DFT results

La₄SnBiSe₂ (P2/m, monoclinic) by r²SCAN+rVV10 → mean Bader effective charge Q_B of La 1.55 e, mean Bader effective charge Q_B of Sn -1.77 e, mean Bader effective charge Q_B of Bi -1.58 e, mean Bader effective charge Q_B of Se -1.44 e
RuB₂ (110)/Bi₂TeO₅ (100) by r²SCAN+rVV10 → closest atomic contact across the interface 1.36 Å, interface dipole potential 1.40 eV
SiSe2 (I4/mcm) by DFT-HSE06 → optical permittivity ε_opt 4.46, refractive index 2.11, linear birefringence 0.473, sub-bandgap reflectance 0.128, electronic polarizability volume 11.6 Å³ per formula unit
LaPdAg₂In₄ (R3̄m, rhombohedral), neutral vacant In site (4-fold site), cell size N_atoms = 32 by DFT-r2SCAN → average nearest-neighbor outward relaxation at the defect site -0.573 Å, maximum host-atom displacement 0.657 Å
FeAs2O7 (C2) by r²SCAN+U → calculated energy gap for the semiconducting spin direction 2.48 eV
Y₈As₃PTe₄ (R3̄m, rhombohedral) by r²SCAN+rVV10 → reflectance dip wavelength 710 nm, dip reflectance 19 %
YRuCu (Imma), +2% biaxial strain in the (001) plane by DFT-HSE06 → density of states N(E) averaged over approximately E_F ± 0.2 eV 0.500 states/eV per atom, strain energy 8.069 meV/atom, ⟨σ_∥⟩ (tension positive) 3.570 GPa
PrCu₂Ge₂ (I4/mmm, tetragonal), (100) surface, d_slab = 4.1 Å by DFT-r2SCAN → work function Φ 4.0 eV
Ba3Ge4P6 (P21/m) by r²SCAN+rVV10 → hole eff. mass (b direction) 0.45 mₑ, valence-band hole effective mass at an angle of 4° to c 0.75 mₑ, effective hole mass along a direction tilted 4° from the normal to the b–c plane 0.99 mₑ
Zn–Ge–Ga–O glass (19.9 at.% Zn, 12.4 at.% Ge, 9.1 at.% Ga and 58.5 at.% O) by r²SCAN+rVV10 (remark: a learned potential made the glass) → mean Born effective charge (BEC) on gallium atoms 2.89 e, mean Born effective charge (BEC) on germanium atoms 3.33 e, mean Born effective charge (BEC) on oxygen atoms -1.90 e, mean Born effective charge (BEC) on zinc atoms 2.14 e
CdAlSbTe (R3m) by r²SCAN + spin-orbit coupling → undoped thermopower at 900 K with ∇T along a -414 μV K⁻¹, undoped c-axis Seebeck coefficient at 900 K -441 μV K⁻¹
Hf₄Zr₂TiCrN₄ (Imm2, orthorhombic) by PBEsol+DMFT → maximum dynamically screened moment of a d shell in the paramagnetic state 1.733 μB, largest unscreened (instantaneous) d-shell local moment 2.682 μB, quasiparticle mass enhancement factor m*/m_b 1.767
KGdPdO₃ (C2/m, monoclinic) by DFT-r2SCAN → average phonon frequency of the K atoms 140 1/cm, average phonon frequency of the Gd atoms 126 1/cm, average phonon frequency of the Pd atoms 198 1/cm, average phonon frequency of the O atoms 383 1/cm
C₁₂H₂₅Cl₃CuN₄ (R3, rhombohedral) by r²SCAN+rVV10 → effective mass of electrons in the (001) plane 48 mₑ, m_e*[001] 6.2 mₑ
Zr₅MoZn₄ (P4/mmm, tetragonal) by DFT-r2SCAN → mass density 7.29 g/cc, signed distance to the hull of all other phases (positive above) 10 meV/atom, atomization energy per atom 4.27 eV per atom, N(E_F) 0.54 per eV per atom
KMnThS₃ (Cmcm, orthorhombic) by r²SCAN+rVV10 → μ_0M_s 0.31 T, spin polarization of the density of states at the Fermi level -100 %
Y₂PdAg (P4/mmm, tetragonal) by DFT-HSE06 → formation energy -0.7 eV per atom
Ti2Ir2BiAs (Pm) by DFT-r2SCAN → number of 3d electrons per titanium atom in filled states 2.8, centroid of the occupied Ti 3d PDOS (E_VBM = 0) -1.89 eV, number of 5d electrons per iridium atom in filled states 8.1, centroid of the occupied Ir 5d PDOS (E_VBM = 0) -3.08 eV, number of 6s electrons per bismuth atom in filled states 1.7, centroid of the occupied Bi 6s PDOS (E_VBM = 0) -11.81 eV
Ba₂AlNbO₆ (barium aluminum niobate) (Fm3̄m, cubic), at a temperature of 300 K by DFT-r2SCAN → force from third-order IFCs as % of that from second-order IFCs at classical thermal displacements 13, percent 4-phonon contribution to τ⁻¹ of heat-carrying phonons 4, percentage of κ_lat carried by phonon coherences 6
In2GaN3 (P3m1) by DFT-PBEsol → calculated bandgap energy 0.0 eV
Cd5OTe4 (I-4m2) by DFT-PBEsol → compression modulus 49 GPa
ZrSiSe (zirconium silicon selenide) (P4/nmm, tetragonal) by DFT-PBEsol → compression modulus 108 GPa; vs experimental value: bulk modulus = 80 GPa (tetragonal P4/nmm, 298 K, Birch-Murnaghan fit, B0' = 16, high-pressure synchrotron XRD)
MgTaVO₆ (Cm, monoclinic) by MVS (remark: doubtful) → directionally averaged hole effective mass (harmonic mean) 2.214 mₑ
Ti₂Rh₃Zn (P3̄m1, trigonal) by DFT-r2SCAN → interband ε_2 at 3 eV 24, interband ε_2 at 5 eV 11